Calculated properties

HfNbB4 (Immm)
functional: derived from Eliashberg theory (on r²SCAN's linear response, with PBEsol's spin-orbit correction)
thermodynamic critical field H_c at 0 K: 6 mT

orthorhombic Ba2TeSe (Pmmn, orthorhombic), electron transport
functional: r²SCAN+SOC
thermoelectric power at 300 K and a carrier density of 1e+18 cm⁻³: -491 μV/K
thermoelectric power at 300 K and a carrier density of 1e+19 cm⁻³: -296 μV/K
thermoelectric power at 300 K and a carrier density of 1e+20 cm⁻³: -123 μV/K
thermoelectric power at 300 K and a carrier density of 1e+21 cm⁻³: -31 μV/K